r2SCAN+rVV10 gives Fd-3m Ge(110) on I4/mmm Ba3In2O6(001), fit 2 an interfacial work of separation of 0.686 J/m2 and a shortest distance across the interface of 1.89 Å.